Calculated properties

Task: estimate the r2SCAN+U result for Ti2NbO5 (space group C2/m).
Answer: max. atomic moment 0.59 μB, magnetisation μ_0M 0.00 T and energetic preference for ferromagnetism over the lowest-lying alternative ordering -8 meV per magnetic atom

Q: What does r2SCAN meta-GGA give for MnTh2N4 (space group I4/mmm)?
A: The max. atomic moment is 2.28 μB, the magnetisation μ_0M is 0.00 T and the energetic preference for ferromagnetism over the lowest-lying alternative ordering is -208 meV per magnetic atom.

Q: What does r2SCAN meta-GGA give for Sr4CoFeN4 (space group P2_1/m)?
A: The max. atomic moment is 1.82 μB, the magnetisation μ_0M is 0.00 T and the energetic preference for ferromagnetism over the lowest-lying alternative ordering is -178 meV per magnetic atom.

Q: What does r2SCAN+U give for Zn7Fe22O40 (space group P1)?
A: The max. atomic moment is 4.01 μB, the magnetisation μ_0M is 1.24 T and the energetic preference for ferromagnetism over the lowest-lying alternative ordering is -93.6 meV per magnetic atom.

Task: estimate the r2SCAN meta-GGA result for FeAuSi2 (space group Cc).
Answer: max. atomic moment 0.52 μB, magnetisation μ_0M 0.00 T, absolute value of the spin polarization at E_F 0.00 % and energetic preference for ferromagnetism over the lowest-lying alternative ordering -6 meV per magnetic atom

Q: What does r2SCAN meta-GGA give for BaVSe4 (space group R-3c)?
A: The max. atomic moment is 1.26 μB, the magnetisation μ_0M is 0.00 T and the energetic preference for ferromagnetism over the lowest-lying alternative ordering is -4 meV per magnetic atom.

Q: What does r2SCAN+rVV10 give for titanium monotelluride (TiTe) (space group P6_3/mmc)?
A: The max. atomic moment is 1.27 μB, the magnetisation μ_0M is 0.00 T, the absolute value of the spin polarization at E_F is 0.00 % and the energetic preference for ferromagnetism over the lowest-lying alternative ordering is -91 meV per magnetic atom.

Task: estimate the r2SCAN+U result for TaMoO4 (space group P-42_1m).
Answer: max. atomic moment 1.72 μB, magnetisation μ_0M 0.00 T and energetic preference for ferromagnetism over the lowest-lying alternative ordering -8 meV per magnetic atom